{"compound": "Cu2SnTe3", "space_group": "Cc, monoclinic", "method": "r2SCAN+rVV10", "volume [A^3/atom]": 28}
{"compound": "Ge3La8PTe4", "space_group": "R-3m, rhombohedral", "method": "r2SCAN+rVV10", "ρλ along the worst axis [×10⁻¹⁶ Ω m²]": 54.8}
{"compound": "spinel AgIn5S8", "method": "r2SCAN meta-GGA", "average electronic dielectric constant": 7.06}
{"compound": "amorphous silicon-arsenic-selenium (37 at.% Si, 33 at.% As and 30 at.% Se)", "method": "r2SCAN+rVV10", "remark": "a learned potential made the glass; its conductivities tend to be high", "minimum thermal conductivity at 300 K (Cahill-Pohl model) [W m⁻¹ K⁻¹]": 0.43, "high-temperature limit of the Cahill-Pohl minimum thermal conductivity [W m⁻¹ K⁻¹]": 0.44, "longitudinal sound speed cL [km/s]": 3.30, "transverse sound velocity [km/s]": 1.88}